monoclinic strontium zinc cobalt fluoride (SrZnCo2F8) [P2/m, no. 10] was studied in r2SCAN+U, where its energy above hull (E_hull) equals 75 meV atom⁻¹ and its density equals 4.42 g cm⁻³.

Within r2SCAN+rVV10, rhombohedral lanthanum cobalt bromide (La7CoBr12) [R-3, no. 148] is found to have an energy above hull (E_hull) of 28 meV atom⁻¹, an atomization energy per atom of 4.49 eV/atom and a density of 4.83 g cm⁻³.

Within r2SCAN+U, UTa3O10 [Fddd] is found to have an energy above hull (E_hull) of 0.0 meV atom⁻¹ and a density of 8.25 g cm⁻³.

LiScOS [P21/c] was studied in r2SCAN, where its energy above hull (E_hull) equals 65 meV atom⁻¹, its atomization energy per atom equals 5.44 eV/atom and its density equals 2.79 g cm⁻³.

Within r2SCAN+U, monoclinic lithium actinium vanadium oxide (LiAc3V2O9) [C2, no. 5] is found to have an energy above hull (E_hull) of 0.0 meV atom⁻¹, a density of 8.45 g cm⁻³ and a ΔEf with SOC of -3.226 eV/atom.

monoclinic BrGdI [Pm, no. 6] was studied in r2SCAN+rVV10, where its energy above hull (E_hull) equals 53 meV atom⁻¹, its atomization energy per atom equals 4.11 eV/atom, its density equals 5.90 g cm⁻³ and its ΔEf with SOC equals -1.688 eV/atom.

monoclinic rubidium copper nickel fluoride (Rb2Cu3NiF12) [C2, no. 5] was studied in r2SCAN+U, where its energy above hull (E_hull) equals 0.0 meV atom⁻¹ and its density equals 4.16 g cm⁻³.

tetragonal Li2NPPu [I4/mcm, no. 140] was studied in r2SCAN, where its energy above hull (E_hull) equals 43 meV atom⁻¹, its atomization energy per atom equals 3.98 eV/atom, its density equals 6.76 g cm⁻³ and its ΔEf with SOC equals -1.085 eV/atom.